Calculated properties

When Y₆SiS₅ in C2/m is calculated with DFT-r2SCAN, the unscreened Drude plasma frequency ħω_p is 4.85 eV, the minimum unscreened ħω_p over polarizations is 4.68 eV, the ħω of the lowest plasmon is 1.97 eV, the optical transparency window width ΔE above the plasmon is 0.00 eV, the plasmonic FOM (−Re ε/Im ε) at 633 nm is 0.08 and the solar-weighted absorptance of an optically thick sample is 42 %.